DFT results

Crystal	Space group	Case	Functional	Remark	Result
GaAl2Te3	C2/m	-	r²SCAN+rVV10 and r²SCAN	-	Frohlich coupling strength for holes 0.453; Eb (hole polaron) 13 meV; polaron effective mass mp* (holes) 0.54 m0; ⟨ħω_LO⟩ 29 meV
Bi2Sr4O	I4/mmm, No. 139	-	r²SCAN0	-	computed minimum direct band gap 2.47 eV; calculated density 5.94 g/cm3; signed distance to the hull of all other phases (positive above) -68 meV per atom
AcH(CN2)	P21/m, No. 11	-	r2SCAN	-	electron occupation of the 2p subshell per nitrogen atom 3.8; occupied N 2p band center relative to the valence band maximum -3.11 eV; electron occupation of the 1s subshell per hydrogen atom 1.1; occupied H 1s band center relative to the valence band maximum -0.98 eV
Ag(111) deposited on rutile-type MgF2(110)	-	-	r²SCAN+rVV10	-	interfacial separation 2.32 Å
C12H17ClN2OS	P-1	-	r²SCAN+rVV10	-	nearest-neighbour bond length d(C–S) 1.73 Å; nearest-neighbour bond length d(H–Cl) 1.99 Å
orthorhombic Zn2BaAs2	-	-	HSE06+SOC	-	Seebeck coefficient Sa of the undoped material at 600 K 344 μV K⁻¹; Seebeck coefficient Sa of the undoped material at 900 K 217 μV K⁻¹; b-axis Seebeck coefficient αb (undoped, T = 600 K) -537 μV K⁻¹; b-axis Seebeck coefficient αb (undoped, T = 900 K) -392 μV K⁻¹
CeSb	P4/mmm, No. 123	-	r²SCAN+rVV10	-	modulus of the Ce atomic spin moment with SO coupling 1.19 Bohr magnetons
Bi2Pt3S2	I213, No. 199	-	r²SCAN+SOC	The undoped crystal's own electrons and holes change the coefficient by 10 μV/K or more up to 10²¹ per cm³ at 300 K, up to 10²¹ at 600 K and up to 10²¹ at 900 K, and the second set's often at heavier doping and lower temperature too. Those values, of which some even have their sign reversed, hang on the overlap, and on giving electrons and holes the same relaxation time. r2SCAN can close a real gap	undoped thermopower S at 300 K with relaxation time inversely proportional to the DOS 16 μV K⁻¹; undoped thermopower S at 600 K with relaxation time inversely proportional to the DOS 11 μV K⁻¹; undoped thermopower S at 900 K with relaxation time inversely proportional to the DOS 1 μV K⁻¹
AgSbCl6	P42/m, No. 84	-	r²SCAN+rVV10	-	⟨q_Bader⟩(Ag) 0.66 e; ⟨q_Bader⟩(Sb) 2.34 e; ⟨q_Bader⟩(Cl) -0.50 e
TiNb6Mo2	C2/m	-	r2SCAN	-	mean atomic volume 17.3 Å³ per atom
Ba3NF3	P21/m, No. 11	missing N atom	r²SCAN with HSE06 band edges	further charges may be stable	PL band width W(300 K) for hole capture by the +1 state 0.45 eV
AgTlTe	Pnma, No. 62	missing Ag atom	r²SCAN+rVV10 with HSE06 band edges	-	(0/-1) level relative to the valence band maximum 0.01 eV; (0/-1) level's depth below the conduction band minimum 1.08 eV